Calculated properties

[r2SCAN+U] KNa₂CrF₆ (P2₁/c): energy above hull = 46 meV/atom, density = 2.99 g/cm³